DFT results

With hybrid DFT (HSE06), we obtain for Ni3Mg2O6 (space group C2/m) (remark: the magnetic order is undecided) a total moment μ_tot of 0.00 μB per formula unit.
With r2SCAN+rVV10, we obtain for In4Cu (space group Im-3m) a total moment μ_tot of 0.00 μB per formula unit.
Calculations on Ge2SiS6 (space group Ibam) with hybrid DFT (HSE06) yield a total moment μ_tot of 0.00 μB per formula unit.
Calculations on EuRu2CP (space group Cmcm) with DFT (r2SCAN) yield a total moment μ_tot of 0.00 μB per formula unit.
Calculations on RuMnTiGe (space group I-4m2) with DFT (r2SCAN) yield a total moment μ_tot of 0.00 μB per formula unit.
With r2SCAN+rVV10, we obtain for Ga2SiTe5 (space group Imm2) a total moment μ_tot of 0.00 μB per formula unit.
With DFT (r2SCAN), we obtain for Zr2SiAsSe2 (space group P-4m2) a total moment μ_tot of 0.00 μB per formula unit.
With DFT (r2SCAN), we obtain for perovskite Ni3MgC (remark: the magnetic order is undecided) a total moment μ_tot of 0.54 μB per formula unit.
With DFT (r2SCAN), we obtain for MgLi2SiSe4 (space group I-4) a total moment μ_tot of 0.00 μB per formula unit.
With DFT (r2SCAN), we obtain for Si4SeS7 (space group C2) a total moment μ_tot of 0.00 μB per formula unit.
With DFT-PBE, we obtain for Mn2GaSn2 (space group Cmce) (remark: another spin order may be lower) a total moment μ_tot of 4.82 μB per formula unit.
Calculations on PtBiI (space group R-3m) with r2SCAN+rVV10 yield a total moment μ_tot of 0.00 μB per formula unit.
With PBEsol+SOC, we obtain for FeCo3Pt (space group P21/m) a total moment μ_tot of 8.02 μB per formula unit.
Calculations on Os3ScB4 (space group Cmcm) with DFT (r2SCAN) yield a total moment μ_tot of 0.00 μB per formula unit.
Calculations on W2YTlO8 (space group C2/c) with r2SCAN+rVV10 yield a total moment μ_tot of 0.00 μB per formula unit.
With DFT (r2SCAN), we obtain for AgLaNaSi3 (space group Fmmm) a total moment μ_tot of 0.00 μB per formula unit.
With optB88-vdW, we obtain for Mn2AlB2 MAB phase (space group Cmmm) (remark: other calculations of this phase find no net moment) a total moment μ_tot of 0.58 μB per formula unit.
Calculations on Ge4Mo3N9 (space group R3m) with DFT (r2SCAN) yield a total moment μ_tot of 0.00 μB per formula unit.
Calculations on ZnPrCsTe3 (space group Cmcm) with DFT (r2SCAN) (remark: 4f moments left out) yield a total moment μ_tot of 0.00 μB per formula unit.
Calculations on VRuLaSi2 (space group I-4m2) with TPSS (remark: another spin order may be lower) yield a total moment μ_tot of 0.66 μB per formula unit.
With r2SCAN+rVV10, we obtain for SnSc2Te (space group I4_1/amd) a total moment μ_tot of 0.00 μB per formula unit.
With TASK, we obtain for Al2CuO4 spinel a total moment μ_tot of 1.00 μB per formula unit.
Calculations on Os2KO6 (space group Fd-3m) with HSEsol yield a total moment μ_tot of 0.31 μB per formula unit.
Calculations on CuBiSe2 (space group Pnma) with HSE06+D3 yield a total moment μ_tot of 0.00 μB per formula unit.
With DFT (r2SCAN), we obtain for InLiS2 (space group P3m1) a total moment μ_tot of 0.00 μB per formula unit.
Calculations on NbZr3Se8 (space group R-3m) with r2SCAN+rVV10 yield a total moment μ_tot of 0.00 μB per formula unit.
With DFT-PBEsol, we obtain for Al3Fe6ZrHf2 (space group Immm) (remark: another spin order may be lower) a total moment μ_tot of 2.63 μB per formula unit.
With r2SCAN+U, we obtain for Ni11Zn2O13 (space group Immm) a total moment μ_tot of 0.00 μB per formula unit.
With DFT (r2SCAN), we obtain for Co3MnLi4O8 (space group P2/m) (remark: doubtful: the run may have ended in a false, metastable or unconverged electronic or spin state; another spin order may be lower) a total moment μ_tot of 13.84 μB per formula unit.
Calculations on Co2Sc (space group P6_3/mmc) with DFT (r2SCAN) yield a total moment μ_tot of 2.44 μB per formula unit.
Calculations on K3Li2CuF9 (space group P-3m1) with DFT (r2SCAN) yield a total moment μ_tot of 1.00 μB per formula unit.
Calculations on ScCuS2 (space group P3m1) with DFT (r2SCAN) yield a total moment μ_tot of 0.00 μB per formula unit.